First-principles data

r2SCAN predicts that K₂SrCu(NO₂)₆ (Fmmm, no. 69) has a shear modulus of 13.9 GPa, a Young's modulus of 36.9 GPa, a Poisson ratio of 0.32, a density of 2.85 g/cm³, a hydrostatic bulk modulus of 34.5 GPa and a universal anisotropy index of 2.0.

r2SCAN predicts that CaTeO₃ (P2₁, no. 4) has an energy above hull of 16 meV/atom, a cohesive energy of 4.69 eV/atom, a density of 4.17 g/cm³ and a formation energy with spin-orbit coupling of -2.108 eV/atom. Experiment gives CaTeO3 (phase not stated) a formation enthalpy of -1123 kJ/mol.

r2SCAN gives SrPd₂Al₂ (P4/nmm, no. 129) a ratio of the second-greatest to the greatest of the three principal plasma energies of 1, a share of sunlight that a flat surface absorbs of 26 %, a transmittance of daylight through a film 10 nm thick of 39 %, a plasmonic quality −ε1/ε2 at 633 nm of 1.02, a reflectance at 633 nm of 69 % and a contrast of the reflectance between polarisations at 633 nm of 11 points.

HSE06 gives FrK4Br5 (Immm) a calculated band gap of 5.23 eV.

r2SCAN gives a (103)-oriented surface of Sc₂CoGa (P4/mmm, no. 123) a surface energy of 1.68 J/m2.

rVV10 gives BiRhI6 (C2) (-0.75% uniaxial strain along [100]) an energy relative to the unstrained cell of 0.150 meV/atom and a uniaxial stress, positive in tension of -0.165 GPa.

HSE06 predicts that Ba2CuMgFe2F14 (C2/c) has a sizes of the largest moments within atomic spheres (Fe) of 4.10 μB, a sizes of the largest moments within atomic spheres (Cu) of 0.82 μB and a sizes of the largest moments within atomic spheres (F) of 0.10 μB.

r2SCAN predicts that Ti₁₂Ga₃Sn (Pmmm, no. 47) has a nearest neighbours (Ti–Ti) of 2.48 Å, a nearest neighbours (Ti–Ga) of 2.80 Å and a nearest neighbours (Ti–Sn) of 2.88 Å.

r2SCAN+rVV10 with HSE06 band edges gives interstitial Al in Al4SnSe7 (Pc) (in the growth that favours it most) (remark: further charges may be stable) a formation energy with Fermi level in mid gap of 1.67 eV.

r2SCAN+rVV10 gives Na₂SrI₄ (Imma, no. 74) a formation energy of -1.63 eV/atom.

r2SCAN gives AuSc5Se4 (I4/m) a mean Bader charge (Au) of -2.15 e, a mean Bader charge (Sc) of 1.62 e and a mean Bader charge (Se) of -1.49 e.

HSE06 gives BaBi2SnS6 (R3) a calculated least direct gap of 1.94 eV, a calculated band gap with spin-orbit coupling of 1.03 eV and a calculated least direct gap with spin-orbit coupling of 1.27 eV.